Computed values

According to r²SCAN+U, Cu2Sc2O5 (No. 33) has a bulk modulus of 156 GPa.